Computed values

crystal; symmetry; system; theory; remark; result
hexagonal BaZnOTe; P63mc; at T = 300 K; r²SCAN+rVV10; -; "lattice thermal conductivity κ_L of an individual 100 nm crystallite along the a axis 2.8 W/m-K; lattice thermal conductivity along the b axis within a single 100 nm grain 2.8 W/m-K; lattice contribution to the thermal conductivity along c within one grain of size 100 nm 1.4 W/m-K"
In3VF6; Pnnm; -; r²SCAN+U; -; "Bader partial charge averaged over In sites 0.87 e; Bader partial charge averaged over V sites 2.11 e; Bader partial charge averaged over F sites -0.79 e"
orthorhombic Mn3Al5; Cmmm; -; optB88-vdW; -; "density of electronic states g(E) within roughly 0.4 eV on either side of the Fermi level 0.547 states/eV per atom; maximum atom-resolved spin moment 2.398 μ_B"
monoclinic RbLuGeS3; P21/m; -; r²SCAN+rVV10; -; "occupied Ge 4s band center relative to the valence band maximum -7.32 eV; electron occupation of the 4p subshell per germanium atom 2.1; electron occupation of the 3p subshell per sulfur atom 4.7; occupied S 3p band center relative to the valence band maximum -2.67 eV"
Er3Si5 on Si(110), with segregated S; -; -; r²SCAN with HSE06 band edges; "this method failed its lab check; 4f levels left out"; "n-type barrier height 0.35 eV; p-type barrier height 0.77 eV"
LaNiF5; C2/c; -; HSE06 hybrid DFT; -; calculated band gap 6.37 eV
BiCoMn2O6; Pca21; -; r²SCAN+U+rVV10; -; formation energy -1.67 eV/atom
tetragonal Cs2Mg2BiSb; P4mm; -; r²SCAN+rVV10; -; "effective mass of holes in the a–b plane 0.40 m₀; m_h* along c 3.0 m₀"
triclinic C17H10BrNO3; P-1; -; r²SCAN+rVV10; -; effective mass of electrons 5.30 m₀
rhombohedral Ca2Ni16Ga; R3m; -; r2SCAN meta-GGA; -; "V_zz at the Ga nucleus 0.58 ×10²¹ V/m²; EFG asymmetry (Ga) 0.00; Ga quadrupolar coupling magnitude 2.40 MHz; highest nuclear quadrupole resonance frequency of gallium 1.20 MHz"
tetragonal MgHgZn2Se4; I-42m; -; r²SCAN+rVV10; -; "directionally averaged linear thermal expansion coefficient α_L at 1000 K 6.4 ×10⁻⁶ K⁻¹; directionally averaged linear thermal expansion coefficient α_L at 1300 K 6.4 ×10⁻⁶ K⁻¹"
I41/amd dimolybdenum nitride (101) grown on P63/mmc copper aluminum oxide (11-20); -; -; r²SCAN+rVV10; -; "shortest interfacial contact distance 1.99 Å; interface dipole (ID) -0.13 eV"
rhombohedral In2SeS2; R3m; -; r²SCAN+rVV10; -; formation energy -0.72 eV/atom
hexagonal Sc6MnBi2; P-62m; -; r2SCAN meta-GGA; -; "electron occupation of the 3d subshell per scandium atom 1.9; Sc 3d-band center vs. E_F (occupied states) -1.56 eV; electron occupation of the 3d subshell per manganese atom 5.6; Mn 3d-band center vs. E_F (occupied states) -2.95 eV; electron occupation of the 6s subshell per bismuth atom 1.7; Bi 6s-band center vs. E_F (occupied states) -11.74 eV"
Ca4BiAsN; I4mm; -; r²SCAN+rVV10; -; "electron occupation of the 6s subshell per bismuth atom 1.8; Bi 6s-band center vs. E_F (occupied states) -9.79 eV; electron occupation of the 6p subshell per bismuth atom 4.7; Bi 6p-band center vs. E_F (occupied states) -1.06 eV; electron occupation of the 4s subshell per arsenic atom 1.8; As 4s-band center vs. E_F (occupied states) -9.15 eV"
α-tellurium(IV) oxide; -; O self-interstitial (O(i)), at the allowed chemical potentials that minimize its formation energy; r²SCAN with HSE06 band edges; further charges may be stable; "formation energy at the VBM for charge state 0 2.25 eV; formation energy at the VBM for charge state -2 5.63 eV"
theta-Al2O3; C2/m; F on O's site next to N on O's site; r2SCAN meta-GGA; -; "E_b for (F(O)-N(O))²⁺ formed from F(O)⁺ + N(O)⁺ (energy cost of separating the pair) -0.48 eV; E_b for (F(O)-N(O))⁺ formed from F(O)⁺ + N(O)⁰ (energy cost of separating the pair) 0.07 eV; E_b for (F(O)-N(O))⁰ formed from F(O)⁺ + N(O)⁻ (energy cost of separating the pair) 0.88 eV; E_b for (F(O)-N(O))²⁻ formed from F(O)⁻ + N(O)⁻ (energy cost of separating the pair) 0.11 eV"
orthorhombic RaGe6N8; Imm2; -; r2SCAN meta-GGA; -; r²SCAN bandgap excluding SOC 3.37 eV
amorphous HfO2–SiO2–Ta2O5 (57 mol% HfO2, 31.3 mol% SiO2, 11.7 mol% Ta2O5); -; -; r2SCAN meta-GGA; a learned potential made the glass; static relative permittivity 11.7
monoclinic (H3O)SbBr6·2H2O; P21/c; -; r²SCAN+rVV10; -; "avg. Bader vol. (Sb) 15.1 Å^3; avg. Bader vol. (O) 18.0 Å^3; avg. Bader vol. (H) 2.0 Å^3; avg. Bader vol. (Br) 35.9 Å^3"
orthorhombic Pt2AuZn4; Cmmm; -; r2SCAN meta-GGA; -; B_0 145 GPa
baddeleyite-type hafnium(IV) oxide; -; Sr at the Hf position complexed with Ca at the Hf position (Sr(Hf)–Ca(Hf)); r2SCAN meta-GGA; -; minimum energy found with respect to the nearest pair for charge -4 and defect–defect distance 4.54 Å -0.27 eV
rhombohedral AgNiF6; R-3; -; HSE06 hybrid DFT; -; "maximum magnitude of the atomic-sphere moment μ(Ni) 1.42 μ_B; maximum magnitude of the atomic-sphere moment μ(Ag) 0.87 μ_B; maximum magnitude of the atomic-sphere moment μ(F) 0.20 μ_B"
ScSe3; Cmcm; -; HSE06 hybrid DFT; -; calculated band gap 0.00 eV